Formula & Space group & Theory & Result \\
\hline
ordered Sb$_{2}$Se$_{2.25}$S$_{0.75}$ & P$\bar{1}$ & hybrid DFT (HSE06) & σ/τ at zero doping and T = 900 K 0.0014 ×10¹⁸ per Ω m s \\
LaYRu2Si4 & Pm & DFT (r2SCAN) & imaginary part of the interband dielectric function at 0.5 eV 41; imaginary part of the interband dielectric function at 0.75 eV 31; imaginary part of the interband dielectric function at 1 eV 17; imaginary part of the interband dielectric function at 1.25 eV 17; imaginary part of the interband dielectric function at 1.5 eV 17; imaginary part of the interband dielectric function at 2 eV 14 \\